DFT results

- non-crystalline O-Ta (28.6 at.% Ta, balance O), substitutional Hf impurity at the Ta site, mean over sites: HSE06 (remark: this method failed its lab check; a learned potential made the glass; the carrier often lies away from the defect) (−/2−) CTL above the VBM 4.70 eV, (−/2−) CTL below the CBM 0.19 eV
- rhombohedral B4C, substitutional N impurity at the C site, site 6c at 0 0 0.11: r2SCAN with HSE06 band edges (+/0) CTL above the VBM 1.55 eV, (+/0) CTL below the CBM 0.98 eV
- hexagonal CdSe (P63mc, no. 186), Cd self-interstitial: DD-RSH-CAM (remark: further charges may be stable) (2+/+) CTL above the VBM 2.00 eV, (2+/+) CTL below the CBM 0.06 eV, (+/0) CTL above the VBM 2.04 eV, (+/0) CTL below the CBM 0.02 eV
- monoclinic Al4Sc2Sr6O15 (C2, no. 5), substitutional Fe impurity at the Sc site: HSE06 (remark: further charges may be stable) (+/0) CTL above the VBM 0.37 eV, (+/0) CTL below the CBM 5.40 eV, (0/−) CTL above the VBM 3.19 eV, (0/−) CTL below the CBM 2.59 eV, (−/3−) CTL above the VBM 5.55 eV, (−/3−) CTL below the CBM 0.22 eV
- tetragonal HfBa2Se2S2 (I4/mmm, no. 139), substitutional F impurity at the S site: HSE06 (+/0) CTL above the VBM 1.41 eV, (+/0) CTL below the CBM 0.00 eV
- cubic VTl3Se4 (I-43m, no. 217), substitutional F impurity at the Se site: HSE06 (+/0) CTL above the VBM 1.18 eV, (+/0) CTL below the CBM 1.12 eV, (0/−) CTL above the VBM 1.42 eV, (0/−) CTL below the CBM 0.88 eV
- defect chalcopyrite ZnGa2Se4 (I-4), Al on Zn's site: r2SCAN with HSE06 band edges (+/0) CTL above the VBM 2.49 eV, (+/0) CTL below the CBM 0.03 eV
- chalcopyrite AlCuS2 (I-42d, no. 122), Al antisite on the S site: HSE06 (−/2−) CTL above the VBM 3.06 eV, (−/2−) CTL below the CBM 0.09 eV
- trigonal Ca2SrP2 (P-3m1, no. 164), substitutional S impurity at the P site: r2SCAN+rVV10 with HSE06 band edges (+/0) CTL above the VBM 2.26 eV, (+/0) CTL below the CBM 0.06 eV
- scheelite-type MoCaO4 (I41/a, no. 88), Mo self-interstitial: r2SCAN with HSE06 band edges (remark: further charges may be stable) (4+/3+) CTL above the VBM 1.44 eV, (4+/3+) CTL below the CBM 3.45 eV, (3+/2+) CTL above the VBM 2.05 eV, (3+/2+) CTL below the CBM 2.83 eV, (2+/+) CTL above the VBM 3.04 eV, (2+/+) CTL below the CBM 1.85 eV
- monoclinic GaCuOS (P21/c, no. 14), substitutional Si impurity at the Ga site: r2SCAN with HSE06 band edges (+/0) CTL above the VBM 1.31 eV, (+/0) CTL below the CBM 0.03 eV
- β-InSe (P63/mmc), In vacancy: r2SCAN+rVV10 with HSE06 band edges (0/−) CTL above the VBM 0.04 eV, (0/−) CTL below the CBM 1.16 eV
- monoclinic Ga2O3, Ga self-interstitial adjacent to a substitutional S impurity at the O site: PBE0 (remark: S_O–Ga_i(+5) may not be converged; S_O–Ga_i(+3) may not be converged) (5+/3+) CTL above the VBM 1.29 eV
- Si, substitutional S atom adjacent to a substitutional B atom: HSE06 (+/0) CTL above the VBM 0.85 eV, (+/0) CTL below the CBM 0.30 eV
- CaP2O6 (Cc), interstitial H: HSE06 (+/−) CTL above the VBM 4.58 eV, (+/−) CTL below the CBM 3.12 eV
- non-crystalline O-Zr-Si (16.7 at.% Zr and 16.7 at.% Si, balance O), substitutional C impurity at the O site, mean over sites: r2SCAN (remark: the same calculation in HSE06 failed its lab check; a learned potential made the glass) (0/2−) CTL above the VBM 2.99 eV, (+/2−) CTL above the VBM 2.82 eV